Calculations on Hg3Ho (space group P63/mmc) with r²SCAN yield a states at the Fermi level of 0.44 per eV per atom.

With r²SCAN, we obtain for SnMgTh (space group I4/mmm) a states at the Fermi level of 0.37 per eV per atom.

With r²SCAN, we obtain for FePt9Al2 (space group P4/mmm) a states at the Fermi level of 0.67 per eV per atom.

Calculations on Cr3LiCl8 (space group R-3m) with r²SCAN+U+rVV10 yield a states at the Fermi level of 0.76 per eV per atom.